AlZrSc₂ in I-4m2, tetragonal
functional: DFT (r2SCAN)
occupation n_3d per Sc atom: 1.8
occupied Sc 3d band centre relative to EF: -1.21 eV
occupation n_4d per Zr atom: 3.3
occupied Zr 4d band centre relative to EF: -1.25 eV
occupation n_3p per Al atom: 2.6
occupied Al 3p band centre relative to EF: -2.00 eV

Ti₃LiN₄ in Cmmm, orthorhombic, spin-orbit: if heavy
functional: DFT (r2SCAN)
r2SCAN resistivity of a square wire of width 8 nm at 300 K, including any spin-orbit correction: 33.1 μΩ-cm

ZnRhTb in Pnma, orthorhombic, dilute Si dopant
functional: DFT (r2SCAN)
remark: it replaces Zn; with a chemical potential of -0.47 eV for the replaced atom
solution energy referenced to the solute's elemental chemical potential: -1.15 eV

Ir₂Sc₃YMg₄ in Amm2, orthorhombic, -0.75% biaxial strain parallel to (010)
functional: DFT (r2SCAN)
remark: doubtful
electronic density of states near the Fermi level (within about 0.2 eV): 0.459 states/eV per atom

SnSi₅C₆ in P-4m2, tetragonal
functional: DFT-PBEsol
remark: doubtful: two programs disagree under PBEsol
conduction-band effective mass: 0.36 mₑ

In₂TeSe₄ in I4/m, tetragonal, Sb-on-Te substitution (SbTe), growth conditions giving the lowest defect formation energy
functional: r2SCAN+rVV10 with HSE06 band edges
defect formation enthalpy with the Fermi energy at midgap: 0.96 eV

SiSeS in P2₁/c, monoclinic, Al-on-Si substitution (AlSi), growth conditions giving the lowest defect formation energy
functional: r2SCAN+rVV10 with HSE06 band edges
defect formation enthalpy with the Fermi energy at midgap: 0.18 eV

ordered Sc₀.₈Ga₀.₂N in Immm, orthorhombic
functional: DFT-PBEsol
orientationally averaged effective hole mass (harmonic average): 0.405 mₑ
Voigt–Reuss–Hill shear modulus: 143.7 GPa
Young's modulus E in the Hill approximation: 351.9 GPa
Poisson's ratio from the Hill-averaged bulk and shear moduli: 0.224
speed of sound (longitudinal, polycrystalline): 9.088 km/s